First-principles data

We ran Boltzmann equation in PET-MAD, on a structure that the potential relaxed and DFT didn't on CdAu2SnO4 [P2/m] (temperature: 300) and found that its MLIP-BTE fraction of phonon thermal conductivity arising from intermode tunneling at 300 K is 1.26 %, its relative contribution of four-phonon processes to the scattering of heat-carrying modes at 300 K, from the Boltzmann transport equation with a machine-learned potential is 12.6 %, its mean free path above which phonons carry half of the heat at 300 K (Boltzmann transport, machine-learned potential) is 55.8 nm, its lattice thermal conductivity along the a axis at 300 K from the Boltzmann transport equation with a machine learning interatomic potential is 6.93 W/m·K, its lattice contribution to the thermal conductivity along b at 300 K (Boltzmann transport, ML interatomic potential) is 8.75 W/m·K and its κph ∥ c (300 K, BTE, ML potential) is 15.74 W/m·K. When NaBiTeSe [R3m, No. 160] (temperature: 300) is calculated with Boltzmann equation in PET-MAD, on a structure that the potential relaxed and DFT didn't, the MLIP-BTE fraction of phonon thermal conductivity arising from intermode tunneling at 300 K is 14.74 %, the relative contribution of four-phonon processes to the scattering of heat-carrying modes at 300 K, from the Boltzmann transport equation with a machine-learned potential is 11.1 %, the mean free path above which phonons carry half of the heat at 300 K (Boltzmann transport, machine-learned potential) is 9.4 nm, the lattice thermal conductivity along the a axis at 300 K from the Boltzmann transport equation with a machine learning interatomic potential is 1.37 W/m·K, the lattice contribution to the thermal conductivity along b at 300 K (Boltzmann transport, ML interatomic potential) is 1.37 W/m·K and the κph ∥ c (300 K, BTE, ML potential) is 0.73 W/m·K. When BaFe4O7 [C2/c, No. 15] (temperature: 300) is calculated with Boltzmann equation in PET-OMat, on a structure that the potential relaxed and DFT didn't, the MLIP-BTE fraction of phonon thermal conductivity arising from intermode tunneling at 300 K is 18.87 %, the relative contribution of four-phonon processes to the scattering of heat-carrying modes at 300 K, from the Boltzmann transport equation with a machine-learned potential is 10.2 %, the mean free path above which phonons carry half of the heat at 300 K (Boltzmann transport, machine-learned potential) is 12.8 nm, the lattice thermal conductivity along the a axis at 300 K from the Boltzmann transport equation with a machine learning interatomic potential is 2.09 W/m·K, the lattice contribution to the thermal conductivity along b at 300 K (Boltzmann transport, ML interatomic potential) is 1.51 W/m·K and the κph ∥ c (300 K, BTE, ML potential) is 3.28 W/m·K. When ZnO [F-43m, No. 216] (temperature: 300) is calculated with Boltzmann equation in PET-MAD, on a structure that the potential relaxed and DFT didn't, the MLIP-BTE fraction of phonon thermal conductivity arising from intermode tunneling at 300 K is 1.48 %, the relative contribution of four-phonon processes to the scattering of heat-carrying modes at 300 K, from the Boltzmann transport equation with a machine-learned potential is 14.6 %, the mean free path above which phonons carry half of the heat at 300 K (Boltzmann transport, machine-learned potential) is 147.4 nm, the lattice thermal conductivity along the a axis at 300 K from the Boltzmann transport equation with a machine learning interatomic potential is 65.58 W/m·K, the lattice contribution to the thermal conductivity along b at 300 K (Boltzmann transport, ML interatomic potential) is 65.58 W/m·K and the κph ∥ c (300 K, BTE, ML potential) is 65.58 W/m·K. Experiment gives ZnO (P63mc) a thermal conductivity of 54 W/(m K) (single crystal, along c, 300 K). Experiment gives ZnO (wurtzite, P63mc) a thermal conductivity of 60 W/(m K) (in the basal plane). We ran Boltzmann equation in PET-OMat, on a structure that the potential relaxed and DFT didn't on MgAl2O4 [Fd-3m, No. 227] (temperature: 300) and found that its MLIP-BTE fraction of phonon thermal conductivity arising from intermode tunneling at 300 K is 3.79 %, its relative contribution of four-phonon processes to the scattering of heat-carrying modes at 300 K, from the Boltzmann transport equation with a machine-learned potential is 2.8 %, its mean free path above which phonons carry half of the heat at 300 K (Boltzmann transport, machine-learned potential) is 62.1 nm, its lattice thermal conductivity along the a axis at 300 K from the Boltzmann transport equation with a machine learning interatomic potential is 29.14 W/m·K, its lattice contribution to the thermal conductivity along b at 300 K (Boltzmann transport, ML interatomic potential) is 29.14 W/m·K and its κph ∥ c (300 K, BTE, ML potential) is 29.14 W/m·K. In experiments on it, the thermal conductivity is 14.6 W/(m K) (spinel, 300 K) and the thermal conductivity is 15 W/(m K) (ceramic).